Simulation summary

1. N$_{3}$OZr$_{3}$(100) slab (I-43m): RPBE RPBE-calculated adsorption energy E$_{ads}$ for CO -0.45 eV